{"compound": "cubic KF(100) covered by hexagonal Tl(10-10)", "method": "r2SCAN+rVV10", "shortest distance across [Å]": 2.89, "interface dipole [eV]": 1.05}
{"compound": "Y3Mg3IrCuGa", "space_group": "P-6, #174", "method": "r²SCAN", "colour CIELAB (L*)": 83, "colour CIELAB (a*)": -3, "colour CIELAB (b*)": 3, "colour CIELAB (C*)": 4}
{"compound": "CoFe3Sb2(PO4)6", "space_group": "R3, #146", "method": "r2SCAN+U", "elastic constant (C11) [GPa]": 107, "elastic constant (C12) [GPa]": 2.2, "elastic constant (C13) [GPa]": 54.2, "elastic constant (C33) [GPa]": 79.0, "elastic constant (C44) [GPa]": 35.3, "elastic constant (C14) [GPa]": -1.0}
{"compound": "SrNi6Al12", "space_group": "R-3m, #166", "method": "r²SCAN", "formation energy [eV per atom]": -0.46}
{"compound": "RbMgPuBr6", "space_group": "P-31c", "method": "r2SCAN+rVV10", "electron effective mass [electron masses]": 40.00}
{"compound": "LaZn2Sn2", "space_group": "I4/mmm, #139", "method": "r²SCAN", "permittivity at 633 nm (ε1)": -7.4, "permittivity at 633 nm (ε2)": 25}
{"compound": "BaSr3Bi2O", "space_group": "I4mm, #107", "system": "300 K", "method": "r2SCAN+rVV10", "frequency below which heat is carried in 100 nm grains (50%) [cm-1]": 50, "frequency below which heat is carried in 100 nm grains (90%) [cm-1]": 136}
{"compound": "Sc8PtAg2", "space_group": "C2/m, #12", "method": "r²SCAN", "nearest neighbours (Sc–Ag) [Å]": 2.70, "nearest neighbours (Sc–Pt) [Å]": 2.72}